Q: What does r²SCAN+rVV10 give for Pd2AgTe6 (R-3, no. 148)?
A: The exfoliation energy per unit area is 48.3 meV/Å² and the exfoliation energy without dispersion correction is 31.5 meV/Å².